First-principles data

Crystal  Space group  Theory  Calculated energy gap [eV]
CaCs2GeI6  P4/mmm  HSE06  1.6
Ca2Fe3LaO8  Pmc2_1  r2SCAN+U  2.4
Cl6Na2W  P2_1/c  HSE06  1.6
As2Br3Cd4  Pa-3  r2SCANh  2.0
C3GeSi3Sn  Cm  HSEsol  0.5
C13H9ClFNO  Cc  r2SCAN+rVV10  3.8
InGa2B2Bi5  R3m  HSE06  0.0
C2LiSi  I-4m2  GW (G0W0@r2SCAN)  3.3